| crystal | space group | functional | remark | result |
|---|---|---|---|---|
| Ta<sub>6</sub>Pd<sub>16</sub>Si<sub>7</sub> | Fm-3m | r²SCAN | - | cell volume (Z = 4) 1712 Å³ |
| Li3Ni2Ga3 | Pn-3m | GGA-PBE | - | unit cell volume (Z = 2) 205.6 Å³; volume per atom 12.85 Å³ |
| Na<sub>9</sub>H<sub>4</sub>F<sub>5</sub> | Immm | HSE06+D3 | - | conventional cell volume 435.2 Å³; number of formula units Z 2; volume per atom 12.09 Å³ |
| CoIrNi2Si4 | P21/m | GFN1-xTB (tight binding) | doubtful: it relaxed to a cell whose proportions differ from the given one's by over 8% | volume of the conventional unit cell (Z = 2) 221.1 Å³ |